Simulation summary

* CSi₃ (R3m): SCAN volume of the conventional unit cell (hexagonal axes) 175.1 Å³, number of formula units Z 3, volume per atom 14.59 Å³
* CsCd2Br5 (Cmmm): HSE06+D3 cell volume 497.9 Å³, number of atoms in the cell 16, volume per atom 31.12 Å³
* mercury indium gallium sulfide (HgInGaS₄) (Aem2): DFT-PBEsol cell volume V (Z = 4) 654.4 Å³
* Co5Al3 (P3m1): DFT-r2SCAN (remark: doubtful) unit cell volume (Z = 1) 96.79 Å³
* Hg2Zn3S5 (R3m): r2SCAN+D4 volume of the unit cell (hexagonal axes, 30 atoms) 651.4 Å³
* CuAl₃ intermetallic (P4/mmm): EAM (force field) cell volume (4 atoms) 62.18 Å³, volume per atom 15.54 Å³
* ordered Mg₀.₅Zn₀.₅S (I4̄2d): DFT-HSE06 cell volume 341.8 Å³, number of atoms in the cell 16
* manganese iron nitride (MnFe₃N) (P4/mmm): DFT-PBEsol unit-cell volume (5 atoms) 51.37 Å³
* rhenium iridium nitride (Re₃IrN) (P6₃mc): DFT-r2SCAN unit cell volume (Z = 2) 126.2 Å³
* NaCuZrTe3 (Pnma): r2SCAN+D3(BJ) cell volume V 640.8 Å³, number of formula units Z 4, volume per atom 26.70 Å³
* Zr2CN (P4/mmm): PET-OMat-S (machine-learned potential) volume of the unit cell 50.33 Å³, number of atoms in the cell 4
* Ni₃TeO₆ (R3): optB86b-vdW unit cell volume (hexagonal axes) 312.9 Å³, number of atoms in the cell 30
* vanadium iron cobalt germanide (VFeCoGe) (F4̄3m): DFT-PBE unit-cell volume (16 atoms) 191.2 Å³
* Ta₅Mn intermetallic (P4/mmm): DFT-r2SCAN cell volume 100.6 Å³, number of formula units Z 1, volume per atom 16.77 Å³
* La2SeS3 (Imm2): DFT-PBEsol cell volume V 311.1 Å³, number of formula units Z 2
* lanthanum osmium iodide (La₂Os₂I) (P6₃/mmc): r2SCAN+rVV10 conventional cell volume 285.8 Å³, number of formula units Z 2
* MgSc3Pd2 (P4/mmm): DFT-r2SCAN cell volume (6 atoms) 117.2 Å³
* pyrochlore La₂Hf₂O₇ (Fd3̄m): r2SCAN+D4 conventional cell volume (88 atoms) 1243 Å³
* Sc₄Te₂Se (R3̄m): DFT-PBEsol unit cell volume (hexagonal axes, 21 atoms) 493.7 Å³, volume per atom 23.51 Å³
* Ag2ClBr (R-3m): DFT-PBEsol unit cell volume (hexagonal axes) 260.3 Å³, number of formula units Z 3
* yttrium cobalt silicide (YCoSi) (P4/nmm): SevenNet-0 (machine-learned potential) conventional cell volume 106.5 Å³, number of atoms in the cell 6
* palladium selenide (Pd₄Se) (P4̄2₁c): PET-OMat-S (machine-learned potential) volume of the unit cell 161.6 Å³, number of formula units Z 2
* purple gold (AuAl₂): PET-OMat-S (machine-learned potential) cell volume V 221.5 Å³, number of formula units Z 4, volume per atom 18.46 Å³
* zirconium carbide (Zr₆C) (P3̄1m): DFT-PBEsol unit cell volume (7 atoms) 143.1 Å³